| Crystal | Symmetry | Theory | Unit cell volume [Å³] | Number of formula units Z |
|---|---|---|---|---|
| SrCu2PdO4 | P4/mmm, no. 123 | r2SCAN | 108.8 | 1 |
| FeB-type TiSi | Pnma | HSE06 | 116.5 | 4 |